Simulation summary

| Crystal | Space group | Case | Method | Defect's donor level by DD-RSH-CAM, below the conduction-band bottom [eV] | Defect's acceptor level by DD-RSH-CAM, above the valence-band top [eV] | Defect's deepest level by DD-RSH-CAM, from the nearer band edge [eV] |
|---|---|---|---|---|---|---|
| triclinic WO3 | P-1 | Nb on W's site | the study of a defect in DD-RSH-CAM (with r2SCAN's lattice and size correction) | 2.08 | 1.73 | 1.73 |
| tetragonal lanthanum vanadate | - | point defect O_V | the study of a defect in DD-RSH-CAM (with r2SCAN's lattice and size correction) | 4.67 | 3.99 | 2.47 |